DFT results

Within r2SCAN+rVV10 with HSE06 band edges, a film of cubic TmTl(111) on monoclinic Ag2SiS3(10-1) (remark: this method failed a lab check: a barrier's change between two metals on one substrate; 4f levels left out) is found to have an electron barrier of 1.04 eV and a hole barrier of 1.47 eV.

Na3Bi3US8 in R-3m was studied in r2SCAN+rVV10, where its mean Bader charge (Na) equals 0.86 e, its mean Bader charge (Bi) equals 1.39 e, its mean Bader charge (U) equals 2.10 e and its mean Bader charge (S) equals -1.11 e.

tetragonal ZrAuGa2 in #123 (under 1.5 GPa) was studied in HSE06 hybrid DFT, where its calculated band gap equals 0.0 eV.

Within r2SCAN+rVV10 with HSE06 band edges, interstitial H in AgBi2Se3Cl in P21/m is found to have a transition level above valence band (+1/-1) of 0.79 eV and a transition level below conduction band (+1/-1) of 0.31 eV.

tetragonal Ba3Sr in #123 was studied in r2SCAN meta-GGA, where its calculated band gap equals 0.0 eV.

Within r2SCAN+rVV10 with HSE06 band edges, Ge incorporated on the As sublattice in monoclinic BaGa2As2 in #14 (4e site (0.24, 0.68, 0.05)) is found to have a transition level above valence band (0/-1) of 0.24 eV and a transition level below conduction band (0/-1) of 1.49 eV.

tetragonal Ga2GeTe in #122 was studied in r2SCAN + spin-orbit coupling (remark: The undoped crystal's own electrons and holes change the coefficient by 10 μV/K or more up to 10¹⁸ per cm³ at 900 K, and the second set's often at heavier doping and lower temperature too. Those values hang on the gap, and on giving electrons and holes the same relaxation time. r2SCAN usually makes a gap too narrow. HSE06 gives these bands a gap of 1.00 eV), where its undoped Seebeck coefficient (600 K) equals -406 μV/K and its undoped Seebeck coefficient (900 K) equals -288 μV/K.

Within r2SCAN meta-GGA, tetragonal La2CoIn8 in #123 is found to have a bulk modulus of 59 GPa.